According to PET-OMat-S (machine-learned potential), Sr₃Ag₂Zn₂P₄ (P3̄m1) has a cell volume V of 250.1 Å³, a number of formula units Z of 1 and a volume per atom of 22.73 Å³. At the rMS-RPBEl level, Mo₂IrO₆ (P3̄m1) (remark: not the ground state) shows a unit cell volume of 91.02 Å³, a number of atoms in the cell of 9 and a volume per atom of 10.11 Å³. According to DFT (PBEsol), NiCuAl (F4̄3m) has a cell volume V (Z = 4) of 165.8 Å³. At the HSE06+D3(BJ) level, C₁₆H₃₀Si₂ (P1̄) shows a cell volume of 443.1 Å³ and a number of formula units Z of 1. At the DFT (r2SCAN) level, In₃AlNP₃ (Cm) shows a unit cell volume (Z = 2) of 339.5 Å³ and a volume per atom of 21.22 Å³. According to DFT (r2SCAN), ScPtPdIn (F4̄3m) has a unit cell volume of 279.1 Å³ and a number of atoms in the cell of 16. According to r2SCAN+rVV10, Nb₃Ni₂ (I4/mmm) has a volume of the conventional unit cell (Z = 2) of 149.7 Å³. At the DFT-LDA level, ordered SnS₀.₅Se₀.₅ (Pmn2₁) shows a cell volume V (8 atoms) of 194.7 Å³.